First-principles data

r²SCAN+DMFT at 600 K with a fixed double counting, paramagnetic gives the ruthenium boride Ru2B3 (P63/mmc) a DMFT-calculated electronic gap of the paramagnet of 0.0 eV, a DMFT mass enhancement of 1.11, a linear specific-heat coefficient γ (DMFT, per f.u.) of 2.2 mJ/(mol K²), a largest unscreened (instantaneous) local moment along one axis within DMFT of 1.49 μ_B and a largest long-time local moment (z component, paramagnetic DMFT) of 0.05 μ_B. DFT (r2SCAN) predicts that Ti4CN3 (Pm-3m) has an electron–phonon mass-enhancement parameter λ of 0.58, a share of the total EPC constant due to the three lowest-frequency phonon branches of 34 %, a superconducting critical temperature Tc of 5.4 K, an anisotropic superconducting transition temperature of 6.2 K, a McMillan Tc of 6.1 K and a Tc^AD of 6.3 K. DFT (r2SCAN) gives intermetallic NbRuAu (Cmcm) a density of states at the Fermi energy of 0.42 per eV per atom. DFT (r2SCAN) predicts that the iridium indium boride Ir2InB2 (I4/mmm) has an E_form of -0.2 eV per atom.